With DFT (r2SCAN), we obtain for the 197Au Mössbauer spectrum of Y4AuAl12 (Im-3m) a ΔE_Q(Au) of 0.00 mm/s.